We ran r²SCAN+D4 on CH3SiNO (Pnma, #62) and found that its unit cell volume is 344.5 Å³ and its number of formula units Z is 4. We ran r²SCAN+rVV10 on In2GeSe2 (R3m) and found that its unit cell volume (hexagonal axes) is 873.3 Å³ and its number of atoms in the cell is 30. We ran PET-OMAD-S (machine-learned potential) on Nb4C2PS (P-6m2, #187) and found that its unit cell volume (8 atoms) is 107.0 Å³ and its volume per atom is 13.37 Å³. When zinc-blende germanium carbide (F-43m, #216) is calculated with SevenNet-0 (machine-learned potential), the unit cell volume is 97.40 Å³, the number of formula units Z is 4 and the volume per atom is 12.18 Å³. We ran DFT (PBE) on V6FePt (Pm-3) and found that its unit cell volume (8 atoms) is 106.1 Å³. When AlGaP2 (P3m1, #156) is calculated with MACE-MPA-0 (machine-learned potential), the unit cell volume is 83.76 Å³ and the number of formula units Z is 1. When Ga2Al2PAs3 (R3m) is calculated with GFN1-xTB (tight binding), the unit cell volume (hexagonal axes) is 538.7 Å³ and the number of atoms in the cell is 24. When Ta2Zn2O7 (C2/m, #12) is calculated with DFT (r2SCAN), the unit cell volume (Z = 2) is 295.7 Å³ and the volume per atom is 13.44 Å³. When PbK4Ge3 (P-43n, #218) is calculated with DFT (r2SCAN), the unit cell volume (Z = 8) is 2234 Å³. When zinc-blende GaP (F-43m) is calculated with DFT (PBE), the unit cell volume is 166.9 Å³, the number of formula units Z is 4 and the volume per atom is 20.86 Å³. We ran DFT (r2SCAN) on MgBe2H6 (C2/c) and found that its unit cell volume (72 atoms) is 650.2 Å³. We ran DFT (PBEsol) on Ni2IrTa (P4/mmm, #123) and found that its unit cell volume is 51.69 Å³, its number of atoms in the cell is 4 and its volume per atom is 12.92 Å³. When RhGe2 (Fm-3m) is calculated with hybrid DFT (HSE06), the unit cell volume is 202.3 Å³ and the number of atoms in the cell is 12. We ran DFT (LDA) on GaB3N2As2 (Pmm2) and found that its unit cell volume is 105.7 Å³, its number of atoms in the cell is 8 and its volume per atom is 13.21 Å³. When rock-salt zinc(II) oxide (Fm-3m, #225) is calculated with DFT (PBEsol), the unit cell volume (Z = 4) is 77.63 Å³. When SnCuCa (P-62m, #189) is calculated with DFT (PBEsol), the unit cell volume is 189.5 Å³, the number of atoms in the cell is 9 and the volume per atom is 21.06 Å³. When Au3Ni5Co2Fe2 (Cm, #8) is calculated with EAM (force field), the unit cell volume is 301.3 Å³ and the number of formula units Z is 2. When CdK2Br3Cl (Cm, #8) is calculated with DFT (PBEsol), the unit cell volume is 428.4 Å³, the number of atoms in the cell is 14 and the volume per atom is 30.60 Å³. When HgMgTe2 (P-4m2, #115) is calculated with vdW-DF3-opt1, the unit cell volume is 137.3 Å³, the number of atoms in the cell is 4 and the volume per atom is 34.33 Å³. We ran MACE-MPA-0 (machine-learned potential) on Pt3CoGe4 (Pm, #6) and found that its unit cell volume is 127.2 Å³ and its number of atoms in the cell is 8. When NiCuY2 (P4/mmm, #123) is calculated with rev-vdW-DF2, the unit cell volume (Z = 1) is 78.95 Å³. We ran r²SCAN+U on Cr2SbO6 (P21, #4) and found that its unit cell volume is 186.3 Å³ and its number of atoms in the cell is 18. We ran DFT (r2SCAN) on Ga2Ni4HfY (P-6m2, #187) and found that its unit cell volume (8 atoms) is 121.1 Å³ and its volume per atom is 15.13 Å³. When CsHSeO4 (caesium hydrogen selenate) (P21/c, #14) is calculated with DFT (r2SCAN), the unit cell volume is 494.8 Å³, the number of formula units Z is 4 and the volume per atom is 17.67 Å³. When WMgSe4 (P2/c, #13) is calculated with TM, the unit cell volume (12 atoms) is 278.4 Å³. We ran DFT (r2SCAN) on ZnCdO2 (Cm, #8) and found that its unit cell volume is 336.5 Å³ and its number of formula units Z is 6. We ran DFT (r2SCAN) on Hf3Pd4As4 (Pm) and found that its unit cell volume is 197.4 Å³ and its number of formula units Z is 1. We ran DFT (r2SCAN) on HfGd2O5 (C2/c, #15) and found that its unit cell volume (Z = 4) is 464.0 Å³. When half-Heusler SnCoTa (F-43m, #216) is calculated with DFT (PBEsol), the unit cell volume is 204.4 Å³ and the number of atoms in the cell is 12. We ran AM05 on alpha-sodium trioxovanadate(V) (C2/c, #15) and found that its unit cell volume is 586.0 Å³ and its number of formula units Z is 8. When AgMgCo2F8 (Amm2) is calculated with r²SCAN+U, the unit cell volume is 292.1 Å³ and the number of formula units Z is 2. When NiAs-type aluminum arsenide (P63/mmc, #194) is calculated with GFN1-xTB (tight binding) (remark: doubtful: it relaxed to a cell whose proportions differ from the given one's by over 8%), the unit cell volume (4 atoms) is 66.95 Å³.